## Ta16B15 (Imm2)
r2SCAN meta-GGA results
density: 14.15 g/cm³
energy above competing phases: 48 meV/atom
cohesive energy: 7.92 eV/atom
states at Fermi level: 0.23 per eV per atom